Calculated properties

## GeSn<sub>6</sub>C in P3m1
BEEF-vdW results
volume of the conventional unit cell: 243.7 Å³
number of formula units Z: 1

## rubidium disilicate in Ibam
r2SCAN meta-GGA results
volume of the conventional unit cell: 1262 Å³
number of formula units Z: 8
volume per atom: 17.53 Å³

## AuPd<sub>2</sub>Te<sub>3</sub> in P-3m1
r2SCAN meta-GGA results
volume of the conventional unit cell (Z = 2): 283.6 Å³

## InZn<sub>3</sub>LaCa in P3m1
MACE-MPA-0 (machine-learned potential) results
volume of the conventional unit cell (6 atoms): 142.8 Å³

## Fe<sub>2</sub>LuSrO<sub>5</sub> in P4/mmm
N12 results
remark: doubtful
volume of the conventional unit cell: 100.6 Å³
number of formula units Z: 1

## In<sub>5</sub>Te<sub>6</sub> in C2/m
PET-OMAD-S (machine-learned potential) results
volume of the conventional unit cell: 659.3 Å³
number of atoms in the cell: 22
volume per atom: 29.97 Å³

## Sr2HfFeO6 in #123
PET-OMat-S (machine-learned potential) results
volume of the conventional unit cell: 130.5 Å³
number of atoms in the cell: 10

## CaAgC<sub>2</sub>O<sub>6</sub> in C2/c
r2SCAN meta-GGA results
volume of the conventional unit cell (40 atoms): 492.0 Å³

## In<sub>8</sub>CoY<sub>2</sub> in P4/mmm
r2SCAN meta-GGA results
volume of the conventional unit cell: 252.1 Å³
number of formula units Z: 1

## Ba2LaYPd4 in Pm
r2SCAN meta-GGA results
volume of the conventional unit cell (Z = 1): 217.8 Å³

## Ba2Y2Cu13 in R-3m
r2SCAN meta-GGA results
volume of the conventional unit cell (hexagonal axes): 1080 Å³
number of atoms in the cell: 51

## Hf3Nb2C3N2 in I4/mmm
SevenNet-0 (machine-learned potential) results
volume of the conventional unit cell (20 atoms): 235.5 Å³
volume per atom: 11.78 Å³